Computed values

When HfNiPdSn (F-43m) is calculated with r2SCAN, the unscreened free-carrier plasma energy ħω_p is 4.15 eV, the lowest plasmon energy ħω_pl is 14.27 eV, the total solar absorptance of an opaque surface is 51 %, the visible light transmittance of a 10 nm film is 30 % and the average interband dielectric loss factor ε″ over the 800–2500 nm band is 20.

When InPd3Ba3 (Cmcm, no. 63) is calculated with r2SCAN, the unscreened free-carrier plasma energy ħω_p is 2.20 eV, the smallest principal value of unscreened ħω_p is 1.72 eV, the lowest plasmon energy ħω_pl is 9.11 eV, the plasmonic quality factor −ε_1/ε_2 at 633 nm is 0.16, the total solar absorptance of an opaque surface is 47 % and the visible light transmittance of a 10 nm film is 40 %.

We ran r2SCAN on AgPt5Si (P4/mmm, no. 123) and found that its unscreened free-carrier plasma energy ħω_p is 6.03 eV, its smallest principal value of unscreened ħω_p is 5.88 eV, its plasmonic quality factor −ε_1/ε_2 at 633 nm is 0.42, its total solar absorptance of an opaque surface is 31 %, its visible light transmittance of a 10 nm film is 22 % and its average interband dielectric loss factor ε″ over the 800–2500 nm band is 39.

When PtRhRu (I4mm, no. 107) is calculated with r2SCAN, the unscreened free-carrier plasma energy ħω_p is 7.75 eV, the smallest principal value of unscreened ħω_p is 6.31 eV, the plasmonic quality factor −ε_1/ε_2 at 633 nm is 0.87, the total solar absorptance of an opaque surface is 20 %, the visible light transmittance of a 10 nm film is 10 % and the spectral width of the indefinite-permittivity range is 0.00 eV.

When ScPtGaSi (C2/m) is calculated with r2SCAN, the unscreened free-carrier plasma energy ħω_p is 3.69 eV, the smallest principal value of unscreened ħω_p is 3.46 eV, the lowest plasmon energy ħω_pl is 17.01 eV, the total solar absorptance of an opaque surface is 47 %, the visible light transmittance of a 10 nm film is 21 % and the spectral width of the indefinite-permittivity range is 0.00 eV.

When SnAuNi (F-43m, no. 216) is calculated with r2SCAN, the unscreened free-carrier plasma energy ħω_p is 7.66 eV, the lowest plasmon energy ħω_pl is 10.49 eV, the plasmonic quality factor −ε_1/ε_2 at 633 nm is 0.47, the total solar absorptance of an opaque surface is 29 %, the visible light transmittance of a 10 nm film is 27 % and the average interband dielectric loss factor ε″ over the 800–2500 nm band is 17.

We ran r2SCAN on Al5AuRh4 (P4/mmm, no. 123) and found that its unscreened free-carrier plasma energy ħω_p is 5.09 eV, its lowest plasmon energy ħω_pl is 19.39 eV, its plasmonic quality factor −ε_1/ε_2 at 633 nm is 0.55, its total solar absorptance of an opaque surface is 40 %, its visible light transmittance of a 10 nm film is 36 % and its spectral width of the indefinite-permittivity range is 0.00 eV.

When YPdPtAl (P-6m2) is calculated with r2SCAN, the unscreened free-carrier plasma energy ħω_p is 4.76 eV, the smallest principal value of unscreened ħω_p is 3.70 eV, the lowest plasmon energy ħω_pl is 13.03 eV, the plasmonic quality factor −ε_1/ε_2 at 633 nm is 0.81, the total solar absorptance of an opaque surface is 37 % and the visible light transmittance of a 10 nm film is 49 %.

When ZnMg3Ca2 (P63/mmc, no. 194) is calculated with r2SCAN, the unscreened free-carrier plasma energy ħω_p is 4.06 eV, the smallest principal value of unscreened ħω_p is 3.84 eV, the lowest plasmon energy ħω_pl is 10.53 eV, the plasmonic quality factor −ε_1/ε_2 at 633 nm is 1.6, the total solar absorptance of an opaque surface is 24 % and the visible light transmittance of a 10 nm film is 36 %.

We ran r2SCAN on Ir3Nb2Mg (P4/mmm, no. 123) and found that its unscreened free-carrier plasma energy ħω_p is 6.17 eV, its smallest principal value of unscreened ħω_p is 5.32 eV, its lowest plasmon energy ħω_pl is 23.43 eV, its total solar absorptance of an opaque surface is 38 %, its visible light transmittance of a 10 nm film is 15 % and its spectral width of the indefinite-permittivity range is 0.00 eV.

When CuPd4La (Cmmm, no. 65) is calculated with r2SCAN, the unscreened free-carrier plasma energy ħω_p is 3.83 eV, the smallest principal value of unscreened ħω_p is 3.36 eV, the lowest plasmon energy ħω_pl is 7.35 eV, the total solar absorptance of an opaque surface is 42 %, the visible light transmittance of a 10 nm film is 20 % and the spectral width of the indefinite-permittivity range is 0.00 eV.

When Zr3NiRhCuAl3 (P-6) is calculated with r2SCAN, the unscreened free-carrier plasma energy ħω_p is 2.92 eV, the smallest principal value of unscreened ħω_p is 1.06 eV, the lowest plasmon energy ħω_pl is 16.49 eV, the plasmonic quality factor −ε_1/ε_2 at 633 nm is 0.02, the total solar absorptance of an opaque surface is 41 % and the visible light transmittance of a 10 nm film is 19 %.

When PbPt (P63/mmc, no. 194) is calculated with r2SCAN, the unscreened free-carrier plasma energy ħω_p is 6.82 eV, the smallest principal value of unscreened ħω_p is 5.38 eV, the lowest plasmon energy ħω_pl is 12.60 eV, the plasmonic quality factor −ε_1/ε_2 at 633 nm is 0.77, the total solar absorptance of an opaque surface is 32 % and the visible light transmittance of a 10 nm film is 27 %.

We ran r2SCAN on Al4MgY (P-3m1, no. 164) and found that its unscreened free-carrier plasma energy ħω_p is 3.99 eV, its smallest principal value of unscreened ħω_p is 3.73 eV, its lowest plasmon energy ħω_pl is 14.42 eV, its plasmonic quality factor −ε_1/ε_2 at 633 nm is 0.23, its total solar absorptance of an opaque surface is 30 % and its visible light transmittance of a 10 nm film is 12 %.

We ran r2SCAN+rVV10 on terbium bismuthide (Fm-3m, no. 225) and found that its unscreened free-carrier plasma energy ħω_p is 2.39 eV, its lowest plasmon energy ħω_pl is 12.98 eV, its total solar absorptance of an opaque surface is 58 %, its visible light transmittance of a 10 nm film is 32 % and its average interband dielectric loss factor ε″ over the 800–2500 nm band is 11.

When SrLa3Pt8 (R3m) is calculated with r2SCAN, the unscreened free-carrier plasma energy ħω_p is 3.52 eV, the lowest plasmon energy ħω_pl is 12.39 eV, the plasmonic quality factor −ε_1/ε_2 at 633 nm is 0.23, the total solar absorptance of an opaque surface is 41 %, the visible light transmittance of a 10 nm film is 25 % and the spectral width of the indefinite-permittivity range is 0.00 eV.